DFT results

r2SCAN, Reuss's bound at 300 K run on Sc3CBi in Pm-3m finished: Reuss bulk modulus K_R at room temperature (r2SCAN) = 95.1 GPa
r2SCAN+U, at the ground state's structure run on Li2SrSiO4 in I-42m finished: estimated depth of the Ce³⁺ 5d level below the conduction band edge = 1.56 eV
DFT (r2SCAN) run on Zr4ZnO2 in P21/m, neutral Zn interstitial, 28-atom cell finished: largest displacement of a host atom = 1.303 Å
r2SCAN+U run on Cu5Mn2O10 in P-1 finished: elastic constant C11 = 135 GPa, elastic constant C12 = 58.7 GPa, elastic constant C13 = 55.3 GPa, elastic constant C22 = 100 GPa, elastic constant C23 = 44.5 GPa, elastic constant C33 = 125 GPa